Calculated properties

1. Al2 Ga1 In3 N4 P2 in C2: GGA-PBEsol (remark: doubtful: it relaxed to a cell whose proportions differ from the given one's by over 8%) unit cell volume 382.0 Å³, number of atoms in the cell 24
2. Cl6 Cs2 Re1 in Fm-3m: PET-OMat-S (machine-learned potential) unit cell volume 1195 Å³, number of atoms in the cell 36
3. Fe1 Ni5 in P4/mmm: EAM (force field) unit cell volume 66.10 Å³, number of formula units Z 1, volume per atom 11.02 Å³
4. TlFe(CO3)(SeO3) in P31c: r²SCAN+U+rVV10 unit-cell volume 275.2 Å³, number of atoms in the cell 20
5. As2 In6 P1 Sb3 in P1: GGA-PBEsol (remark: doubtful: it relaxed to a cell whose proportions differ from the given one's by over 8%) unit-cell volume (Z = 1) 369.7 Å³
6. O2 Pt1 Rb2 in Immm: SevenNet-l3i5 (machine-learned potential) unit cell volume (Z = 2) 196.6 Å³, volume per atom 19.66 Å³
7. Ba1 Ge2 Rh5 Sb1 in Cmcm: r²SCAN unit-cell volume (Z = 4) 675.4 Å³
8. Li3Ag2 in P4/mmm: r²SCAN conventional cell volume (10 atoms) 164.2 Å³
9. Cd3 Pb2 Se4 Te1 in R3m: BEEF-vdW unit cell volume (hexagonal axes, Z = 3) 1081 Å³
10. Hf2 Mg3 Pd6 Zr1 in Immm: vdW-DF2 cell volume V (Z = 2) 444.9 Å³
11. Ca1 Cd2 Sb2 in C2/m: GGA-PBEsol cell volume (Z = 2) 279.2 Å³
12. Cd4 Hg1 Se5 in I-4: Stillinger-Weber (force field) unit cell volume 555.5 Å³, number of atoms in the cell 20